Rh6CeSi4 (P-6m2)
functional: r2SCAN
cerium 5d occupation number per atom: 2.4
occupied Ce 5d band center relative to the Fermi level: -3.18 eV
cerium 4f occupation number per atom: 1.1
occupied Ce 4f band center relative to the Fermi level: -1.01 eV
rhodium 4d occupation number per atom: 8.4
occupied Rh 4d band center relative to the Fermi level: -3.14 eV

IrGdBa3O6 (R-3c)
functional: r2SCAN
iridium 5d occupation number per atom: 7.1
VBM-referenced center of mass of the occupied Ir 5d partial DOS: -2.38 eV
oxygen 2p occupation number per atom: 5.1
VBM-referenced center of mass of the occupied O 2p partial DOS: -3.25 eV

AmLiF4 (I41/a)
functional: r2SCAN
americium 6d occupation number per atom: 0.9
VBM-referenced center of mass of the occupied Am 6d partial DOS: -5.57 eV
americium 5f occupation number per atom: 6.2
VBM-referenced center of mass of the occupied Am 5f partial DOS: -0.35 eV
fluorine 2p occupation number per atom: 5.6
VBM-referenced center of mass of the occupied F 2p partial DOS: -4.81 eV

NaInTa(PO4)3 (R3c)
functional: r2SCAN
indium 5s occupation number per atom: 0.4
VBM-referenced center of mass of the occupied In 5s partial DOS: -6.97 eV
indium 5p occupation number per atom: 0.8
VBM-referenced center of mass of the occupied In 5p partial DOS: -4.90 eV
tantalum 5d occupation number per atom: 2.3
VBM-referenced center of mass of the occupied Ta 5d partial DOS: -4.90 eV

Ge2N3H (Cmc21)
functional: r2SCAN
hydrogen 1s occupation number per atom: 0.4
VBM-referenced center of mass of the occupied H 1s partial DOS: -5.61 eV

Al5Pt3Mg2 (Cmc21)
functional: r2SCAN
platinum 5d occupation number per atom: 9.1
occupied Pt 5d band center relative to the Fermi level: -4.34 eV
aluminum 3p occupation number per atom: 2.4
occupied Al 3p band center relative to the Fermi level: -3.96 eV

Rh2Te (P-62m)
functional: r2SCAN
rhodium 4d occupation number per atom: 8.5
occupied Rh 4d band center relative to the Fermi level: -2.22 eV
tellurium 5s occupation number per atom: 1.6
occupied Te 5s band center relative to the Fermi level: -13.21 eV
tellurium 5p occupation number per atom: 3.8
occupied Te 5p band center relative to the Fermi level: -5.56 eV

Ti2Mn2Rh2GeSi (P-4m2)
functional: r2SCAN
germanium 4s occupation number per atom: 1.3
VBM-referenced center of mass of the occupied Ge 4s partial DOS: -10.33 eV
germanium 4p occupation number per atom: 3.1
VBM-referenced center of mass of the occupied Ge 4p partial DOS: -4.62 eV
silicon 3p occupation number per atom: 3.0
VBM-referenced center of mass of the occupied Si 3p partial DOS: -4.58 eV

CuAg2In4 (C2/m)
functional: r2SCAN
indium 5p occupation number per atom: 2.1
occupied In 5p band center relative to the Fermi level: -3.29 eV

ZrPu2Rb2S6 (C2/m)
functional: r2SCAN+rVV10
sulfur 3p occupation number per atom: 4.7
VBM-referenced center of mass of the occupied S 3p partial DOS: -2.87 eV

MnInBF6 (C2)
functional: r2SCAN+U
manganese 3d occupation number per atom: 5.1
VBM-referenced center of mass of the occupied Mn 3d partial DOS: -2.73 eV
indium 5s occupation number per atom: 1.9
VBM-referenced center of mass of the occupied In 5s partial DOS: -1.07 eV
indium 5p occupation number per atom: 0.4
VBM-referenced center of mass of the occupied In 5p partial DOS: -3.15 eV

HfCr6Ge6 (Amm2)
functional: r2SCAN
germanium 4p occupation number per atom: 2.9
occupied Ge 4p band center relative to the Fermi level: -3.77 eV

C10H22CoN4O16P4 (P-1)
functional: r2SCAN+U+rVV10
carbon 2p occupation number per atom: 2.7
VBM-referenced center of mass of the occupied C 2p partial DOS: -5.54 eV
phosphorus 3p occupation number per atom: 1.3
VBM-referenced center of mass of the occupied P 3p partial DOS: -5.94 eV
oxygen 2p occupation number per atom: 5.0
VBM-referenced center of mass of the occupied O 2p partial DOS: -3.84 eV

Zn2IrSr (Cmcm)
functional: r2SCAN
iridium 5d occupation number per atom: 8.8
occupied Ir 5d band center relative to the Fermi level: -2.24 eV
zinc 3d occupation number per atom: 10
occupied Zn 3d band center relative to the Fermi level: -7.25 eV

Rh2LaCaN2 (P-4m2)
functional: r2SCAN
lanthanum 5d occupation number per atom: 1.7
occupied La 5d band center relative to the Fermi level: -2.76 eV
lanthanum 4f occupation number per atom: 0.2
occupied La 4f band center relative to the Fermi level: -2.10 eV
rhodium 4d occupation number per atom: 7.9
occupied Rh 4d band center relative to the Fermi level: -2.59 eV

ScGaTeO6 (P-31c)
functional: r2SCAN
scandium 3d occupation number per atom: 1.0
VBM-referenced center of mass of the occupied Sc 3d partial DOS: -2.70 eV
gallium 4s occupation number per atom: 0.5
VBM-referenced center of mass of the occupied Ga 4s partial DOS: -5.49 eV
gallium 4p occupation number per atom: 0.7
VBM-referenced center of mass of the occupied Ga 4p partial DOS: -3.57 eV